At the r²SCAN level, Zr₂Ir₅AlB₂ [P4/mbm, no. 127] shows a volume-normalized absorption cross section of a small nanosphere in water (400–700 nm) of 11 μm²/μm³ and a volume-normalized absorption cross section of a small nanosphere in water (700–1350 nm) of 3.8 μm²/μm³. According to r²SCAN, CaMg₉Zn₃ [C2/m, no. 12] has a volume-normalized absorption cross section of a small nanosphere in water (400–700 nm) of 9.0 μm²/μm³ and a volume-normalized absorption cross section of a small nanosphere in water (700–1350 nm) of 2.2 μm²/μm³. At the r²SCAN level, TiVCu [P4/nmm, no. 129] shows a volume-normalized absorption cross section of a small nanosphere in water (400–700 nm) of 11 μm²/μm³ and a volume-normalized absorption cross section of a small nanosphere in water (700–1350 nm) of 4.4 μm²/μm³. According to r²SCAN, TaCo₃B₂ [P6/mmm, no. 191] has a volume-normalized absorption cross section of a small nanosphere in water (400–700 nm) of 15 μm²/μm³ and a volume-normalized absorption cross section of a small nanosphere in water (700–1350 nm) of 3.1 μm²/μm³. At the r²SCAN level, WRh₂Pt₂ [C2/m, no. 12] shows a volume-normalized absorption cross section of a small nanosphere in water (400–700 nm) of 7.4 μm²/μm³ and a volume-normalized absorption cross section of a small nanosphere in water (700–1350 nm) of 3.1 μm²/μm³. According to r²SCAN, V₄N₃ [I4/mmm, no. 139] has a volume-normalized absorption cross section of a small nanosphere in water (400–700 nm) of 14 μm²/μm³ and a volume-normalized absorption cross section of a small nanosphere in water (700–1350 nm) of 3.6 μm²/μm³. At the r²SCAN level, LaPt4GaAl2 [R-3m] shows a volume-normalized absorption cross section of a small nanosphere in water (400–700 nm) of 22 μm²/μm³ and a volume-normalized absorption cross section of a small nanosphere in water (700–1350 nm) of 3.6 μm²/μm³. At the r²SCAN level, Sc₃SiSe₂ [Immm, no. 71] shows a volume-normalized absorption cross section of a small nanosphere in water (400–700 nm) of 15 μm²/μm³ and a volume-normalized absorption cross section of a small nanosphere in water (700–1350 nm) of 9.3 μm²/μm³. At the r²SCAN level, MgHf₃Zr₄N₈ [R-3m, no. 166] shows a volume-normalized absorption cross section of a small nanosphere in water (400–700 nm) of 53 μm²/μm³ and a volume-normalized absorption cross section of a small nanosphere in water (700–1350 nm) of 2.2 μm²/μm³. At the r²SCAN level, Zr₂Pd₃Pt₄ [C2/m, no. 12] shows a volume-normalized absorption cross section of a small nanosphere in water (400–700 nm) of 11 μm²/μm³ and a volume-normalized absorption cross section of a small nanosphere in water (700–1350 nm) of 3.8 μm²/μm³. At the r²SCAN level, La₃Ru₂Ge₄ [C2/m, no. 12] shows a volume-normalized absorption cross section of a small nanosphere in water (400–700 nm) of 15 μm²/μm³ and a volume-normalized absorption cross section of a small nanosphere in water (700–1350 nm) of 6.2 μm²/μm³. At the r²SCAN level, Sr2Pd4AgSn3 [P-4m2] shows a volume-normalized absorption cross section of a small nanosphere in water (400–700 nm) of 34 μm²/μm³ and a volume-normalized absorption cross section of a small nanosphere in water (700–1350 nm) of 5.4 μm²/μm³. At the r²SCAN level, ordered ZrAs₀.₅P₀.₅ [P6₃/mmc, no. 194] shows a volume-normalized absorption cross section of a small nanosphere in water (400–700 nm) of 15 μm²/μm³ and a volume-normalized absorption cross section of a small nanosphere in water (700–1350 nm) of 5.8 μm²/μm³. According to r²SCAN, Zr₃Cu₂ [P4/mmm, no. 123] has a volume-normalized absorption cross section of a small nanosphere in water (400–700 nm) of 19 μm²/μm³ and a volume-normalized absorption cross section of a small nanosphere in water (700–1350 nm) of 5.1 μm²/μm³. According to r²SCAN, LaMgAl [Imma] has a volume-normalized absorption cross section of a small nanosphere in water (400–700 nm) of 16 μm²/μm³ and a volume-normalized absorption cross section of a small nanosphere in water (700–1350 nm) of 4.0 μm²/μm³. At the r²SCAN level, Ba2MgPt4In3 [P-4m2] shows a volume-normalized absorption cross section of a small nanosphere in water (400–700 nm) of 27 μm²/μm³ and a volume-normalized absorption cross section of a small nanosphere in water (700–1350 nm) of 5.6 μm²/μm³.